According to AMSET without the carriers' screening of phonons (r²SCAN's bands fitted to HSE06's, with spin-orbit coupling), Zn2SrSb2 [Pnma] (temperature: 300, bands: hse06, carriers: holes, doping: 19) has a Seebeck coefficient calculated with AMSET at room temperature and a hole concentration of 10¹⁹ cm⁻³ of 205 μV/K, an AMSET power factor S²σ at optimal hole doping at room temperature of 5.4 μW/(cm K²), a peak thermoelectric power factor (PF) for holes along the most favorable axis calculated with AMSET at room temperature of 9.3 μW/(cm K²), an AMSET p-type PF_best/PF_worst at room temperature and the optimal doping for the best axis of 1.3 and a peak p-type ZT at room temperature with an assumed lattice thermal conductivity of 0.12.